crystal & symmetry & functional & remark & Neel temperature [K] & mean field temperature [K] & Curie Weiss temperature [K] & magnon bandwidth [meV] & fastest magnon speed [km/s] \\
\hline
tetragonal Ti$_4$CoGe & P4/mcc & DFT (r2SCAN) & With all its spins parallel, the crystal lies 9.6 meV per spin above this order in r2SCAN, which is far less than in the model. So its spins don't follow the model, and none of these values can be relied on & 177 & 260 & 69 & 311 & 30 \\